DFT results

Hf24VGe15 in Imm2 by DFT (PBEsol) => unit cell volume 1470 Å³, number of formula units Z 2
C15 HfV2 by PET-OMat-S (machine-learned potential) => unit cell volume 390.6 Å³, number of atoms in the cell 24, volume per atom 16.28 Å³
sodium uranium plutonium sulfide Na3U2PuS6 in C2/m by r2SCAN meta-GGA => volume of the unit cell 572.9 Å³, number of formula units Z 2, volume per atom 23.87 Å³
Br1 Cs1 F6 in R-3 by r2SCAN meta-GGA => volume of the unit cell (hexagonal axes, 24 atoms) 422.6 Å³